Sc5Sb [Cmmm] by DFT (r2SCAN) -> magnetic moment 0.58 Bohr magnetons per atom
ZnMn3La2Si4 [P-4m2], ferromagnetic configuration by AM05 -> magnetic moment 0.66 Bohr magnetons per atom
CrTbO3 [Pnma] by DFT (r2SCAN) (remark: 4f moments left out) -> magnetic moment 0.00 Bohr magnetons per atom
Ru2LaNaO8 [P1] by DFT (r2SCAN) -> magnetic moment 0.00 Bohr magnetons per atom
ScFeSr2AsO3 [P4/nmm] by DFT (r2SCAN) -> magnetic moment 0.00 Bohr magnetons per atom
Ca2NiIrO6 [P21/c] by r2SCAN+U -> magnetic moment 0.00 Bohr magnetons per atom
Pb2MnO4 [P-421c] by r2SCAN+U -> magnetic moment 0.00 Bohr magnetons per atom
RhAg2BaCl8 [P-1] by r2SCAN+rVV10 -> magnetic moment 0.07 Bohr magnetons per atom
Al5Mn3 [P4/mmm] by DFT (r2SCAN) -> magnetic moment 0.00 Bohr magnetons per atom
SnKSb [P6_3mc] by r2SCAN+rVV10 -> magnetic moment 0.00 Bohr magnetons per atom
ordered Zr0.5Ti0.5O2 [P2/c] by r2SCAN+rVV10 -> magnetic moment 0.00 Bohr magnetons per atom
FeGa3Cu4S8 [C2] by DFT (PBEsol) (remark: doubtful: it relaxed to a cell whose proportions differ from the given one's by over 8%) -> magnetic moment 0.27 Bohr magnetons per atom
ZrCu2GeO6 [C2/c] by DFT (r2SCAN) -> magnetic moment 0.00 Bohr magnetons per atom
Ni2Pt3Fe [Cmmm] by DFT (LDA) -> magnetic moment 0.89 Bohr magnetons per atom
C10H24Cu2N4O8 [P-1], at 4 GPa by DFT (LDA) (remark: not the ground state) -> magnetic moment 0.00 Bohr magnetons per atom
Ga12Co6Ca [R-3m] by DFT (r2SCAN) -> magnetic moment 0.00 Bohr magnetons per atom
RuPbTeO6 [P312], P = 2.5 GPa by hybrid DFT (HSE06) -> magnetic moment 0.22 Bohr magnetons per atom
ordered CuCo2Sn0.75Si0.25 [R-3m], P = 2 GPa by vdW-DF2 -> magnetic moment 0.02 Bohr magnetons per atom
CrCuRbCl6 [C2] by r2SCAN+U+rVV10 -> magnetic moment 0.00 Bohr magnetons per atom
L12 Co3Ti by DFT (PBEsol) -> magnetic moment 0.57 Bohr magnetons per atom
ZrPuAs2 [R-3m] by DFT (r2SCAN) -> magnetic moment 0.00 Bohr magnetons per atom
HfLa3N4 [Pmn2_1] by DFT (r2SCAN) -> magnetic moment 0.10 Bohr magnetons per atom
trirutile ZnSb2O6 by hybrid DFT (HSE06) -> magnetic moment 0.00 Bohr magnetons per atom
OsNaBr6 [R-3m], P = 1 GPa by GAM -> magnetic moment 0.37 Bohr magnetons per atom